formula; space group; method; result; lab value
intermetallic La3Pt4Zn4; Immm; DFT-r2SCAN; "E above hull 0.0 meV/atom; cohesive energy 4.64 eV per atom; DOS(E_F) 0.49 per eV per atom; band-structure Sommerfeld coefficient γ_band 12.6 mJ/(mol K²); density 10.79 g/cc; formation enthalpy with spin-orbit coupling -0.937 eV per atom"; -
intermetallic La16Mg3Ni4Al; R3m; DFT-r2SCAN; "E above hull 9 meV/atom; cohesive energy 3.95 eV per atom; DOS(E_F) 1.06 per eV per atom; band-structure Sommerfeld coefficient γ_band 60.2 mJ/(mol K²); density 5.91 g/cc"; -
WMo6Re2C9; P-62m; r²SCAN, harmonic; "band-edge frequency ratio f_upper/f_lower of the first phononic bandgap calculated with r2SCAN (1 if no gap exists) 1.43; zero-point energy (r2SCAN) 81.3 meV/atom; harmonic vibrational entropy at 298 K from r2SCAN 252 J/(mol K)"; -
intermetallic BaPd3Sn2; P6/mmm; DFT-r2SCAN; "E above hull 53 meV/atom; cohesive energy 4.12 eV per atom; DOS(E_F) 0.64 per eV per atom; band-structure Sommerfeld coefficient γ_band 9.06 mJ/(mol K²); density 8.49 g/cc; formation enthalpy with spin-orbit coupling -0.642 eV per atom"; -
intermetallic La2Ni5Cu12; R-3m; DFT-r2SCAN; "E above hull 27 meV/atom; cohesive energy 4.21 eV per atom; DOS(E_F) 0.44 per eV per atom; band-structure Sommerfeld coefficient γ_band 19.8 mJ/(mol K²); density 8.59 g/cc"; -
LiMoOsAl; F-43m; PBEsol+DMFT; γ 0.848 mJ/(mol K²); -
intermetallic Y5Co2Pt; I4/mcm; DFT-r2SCAN; "E above hull 40 meV/atom; cohesive energy 4.86 eV per atom; DOS(E_F) 0.80 per eV per atom; band-structure Sommerfeld coefficient γ_band 15.20 mJ/(mol K²); density 6.77 g/cc; formation enthalpy with spin-orbit coupling -0.396 eV per atom"; -
intermetallic Sc2AgZn; Pmma; DFT-r2SCAN; "E above hull 2 meV/atom; cohesive energy 3.44 eV per atom; DOS(E_F) 0.64 per eV per atom; band-structure Sommerfeld coefficient γ_band 6.08 mJ/(mol K²); density 5.69 g/cc"; -
SrRhSi; P4/nmm; PBEsol+DMFT; γ 3.351 mJ/(mol K²); -
LaZn3N3 (lanthanum zinc nitride); P6_3/mmc; DFT-r2SCAN; "phonon entropy S_ph(50 K) 16.1 J/(mol K); phonon entropy S_ph(100 K) 54.6 J/(mol K); phonon entropy S_ph(200 K) 124.6 J/(mol K); phonon entropy S_ph(298 K) 179.2 J/(mol K); phonon entropy S_ph(600 K) 290.5 J/(mol K); phonon entropy S_ph(1000 K) 377.3 J/(mol K)"; -
RbCuC2; P42/mmc; DFT-r2SCAN; "phonon entropy S_ph(50 K) 27.6 J/(mol K); phonon entropy S_ph(100 K) 57.2 J/(mol K); phonon entropy S_ph(200 K) 100.0 J/(mol K); phonon entropy S_ph(298 K) 130.4 J/(mol K); phonon entropy S_ph(600 K) 190.0 J/(mol K); phonon entropy S_ph(1000 K) 236.8 J/(mol K)"; -
Cs3Te22 (cesium telluride); I4/m; r²SCAN+rVV10; "E above hull 12 meV/atom; cohesive energy 2.57 eV per atom; DOS(E_F) 0.25 per eV per atom; band-structure Sommerfeld coefficient γ_band 14.8 mJ/(mol K²); density 5.69 g/cc; formation enthalpy with spin-orbit coupling -0.277 eV per atom"; -
intermetallic CuAl; P4/nmm; DFT-r2SCAN; "E above hull 93 meV/atom; cohesive energy 3.89 eV per atom; DOS(E_F) 0.22 per eV per atom; band-structure Sommerfeld coefficient γ_band 1.04 mJ/(mol K²); density 5.67 g/cc"; CuAl (body-centered orthorhombic): density 5.13 g/cm³
Li15Ta16O48 (lithium tantalum oxide); R3; DFT-r2SCAN; "E above hull 22 meV/atom; cohesive energy 6.55 eV per atom; DOS(E_F) 0.17 per eV per atom; band-structure Sommerfeld coefficient γ_band 32.4 mJ/(mol K²); density 7.42 g/cc; formation enthalpy with spin-orbit coupling -2.910 eV per atom"; -
La2CuN2F2; I4/mmm; DFT-r2SCAN; "E above hull 128 meV/atom; cohesive energy 5.53 eV per atom; DOS(E_F) 0.11 per eV per atom; band-structure Sommerfeld coefficient γ_band 1.75 mJ/(mol K²); density 6.48 g/cc"; -
Ag2Pd3Se6 (silver palladium selenide); C2/m; DFT-r2SCAN; "E above hull 49 meV/atom; cohesive energy 3.26 eV per atom; DOS(E_F) 0.46 per eV per atom; band-structure Sommerfeld coefficient γ_band 11.9 mJ/(mol K²); density 7.19 g/cc"; -